NbCoAg (P6_3/mmc) | HSE06 | net moment 0.6 μB per atom
ScInSb2 (P6_3/mmc) | r2SCAN+rVV10 | net moment 0.0 μB per atom